| formula | symmetry | functional | result |
|---|---|---|---|
| orthorhombic ScRh4Al3 | Pmmm | PET-OMat-S (machine-learned potential) | cell volume V 114.3 Å³; number of atoms in the cell 8 |
| monoclinic AlWO4 | C2/m | DFT (r2SCAN) | unit cell volume (Z = 4) 237.6 Å³; volume per atom 9.900 Å³ |